Simulation summary

DFT-r2SCAN gives LaNi2S4 [I41/a] a density ρ of 4.693 g/cc, a ⟨dNN⟩ of 2.306 angstrom, an a of 6.867 angstrom, a c of 11.54 angstrom and a mean bond length between the S site and its 2 nearest neighbours of 2.215 angstrom. DFT-r2SCAN gives Ar diffusing interstitially in Ge (net charge 0) an activation energy for 3D migration of 1.26 eV. DFT-r2SCAN gives Ba3Ga3NbSi2O14 [P321] (remark: signs depend on the cell's orientation) a r11^ion of 0.64 pm/V and a r41^ion of 0.22 pm/V. DFT-r2SCAN gives wurtzite-derived Mg2SbN3 a shear modulus of elasticity of 65 GPa and an elastic modulus (E) of 165 GPa. r2SCAN shifted to the HSE06 gap predicts that CaTeF6 [C2/m] has a threshold energy for direct absorption of 1 per micrometer of 5.76 eV, a computed E_onset − Eg of 0.02 eV, a threshold energy for direct absorption of 10 per micrometer of 5.85 eV, an α_direct at λ = 589 nm of 0.00 per μm and an ideal solar conversion efficiency of a 0.5 micron thick PV cell without phonon-assisted absorption of 0.0 %. DFT-r2SCAN predicts that ScPdGa2 [Cmcm] has a mean Sc Bader volume of 11.6 Å^3, a mean Pd Bader volume of 21.2 Å^3 and a mean Ga Bader volume of 17.1 Å^3. DFT-r2SCAN gives Na2Hg(CO3)2 [R-3] an electron DOS mass mde of 0.73 mₑ, a CB effective density of states at room temperature of 1.6e+19 cm^-3, a ΔE to next CB of 2.94 eV, an effective hole mass of 4.1 mₑ, a mh* (DOS) of 9.9 mₑ and a hole effective density of states (Nv) at room temperature of 7.9e+20 cm^-3. r2SCAN+rVV10 predicts that Ta7Se12 [C2/m] has a single-layer total magnetization of 0.57 μB per formula unit, a vertical distance between the top and bottom atoms of a layer of 9.85 angstrom, a lattice strain on going from bulk to free-standing monolayer of 0.0 %, an interlayer distance in the bulk crystal of 13.02 angstrom and a shortest interlayer contact of 3.73 angstrom. r2SCAN+U predicts that MgMnF4 [P2_1/c] (temp. 300 K) has a cubic anharmonic force as a percentage of the harmonic force at classical thermal displacements of 21, a percentage share of four-phonon interactions in the scattering of heat-conducting phonons of 11 and a coherences' conductivity κC as a percentage of total lattice thermal conductivity of 9. DFT (LDA) gives NiTa2O6 [P4_2/mnm] (remark: doubtful: it includes the strain energy of another functional's geometry) a formation energy of -2.76 eV/atom. r2SCAN+rVV10 with HSE06 band edges gives a R-3 BaSnF6 (11-20)/P-3m1 ZrS2 (0001) junction a hole barrier from the film into the substrate of -4.09 eV and an electron barrier from the substrate into the film of 1.99 eV. r2SCAN+U gives Ag2Pb2NpO6 [C2/m] a minimum neptunium–oxygen bond distance d_min of 1.84 angstrom, a minimum silver–oxygen bond distance d_min of 2.06 angstrom and a minimum lead–oxygen bond distance d_min of 2.33 angstrom.